Compound & Symmetry & System & Method & Substitution energy E$_{sub}$ [eV] \\
\hline
monoclinic SnGe$_3$ & Cm & P dopant on a Ge site (site 4 of 12), 1/36 substitution & r²SCAN & 0.66 \\